MACE-MPA-0 (machine-learned potential) predicts that CrW2CN2 (Imm2, no. 44) (remark: not the ground state) has a cell volume of 115.6 Å³, a number of atoms in the cell of 12 and a volume per atom of 9.634 Å³.
DFT (PBEsol) predicts that Cu2InGaTe4 (Pmm2) has a cell volume of 225.1 Å³, a number of atoms in the cell of 8 and a volume per atom of 28.14 Å³.